DFT results

compound & symmetry & system & method & electronic specific-heat coefficient γ [mJ/(mol K²)] \\
\hline
AuPd5 & C2/m & at 16 GPa & PBEsol+DMFT & 26.478 \\
Pd4Te & P-421c, #114 & (001) slab, film 14.4 angstroms in thickness & PBEsol+DMFT & 6.515 \\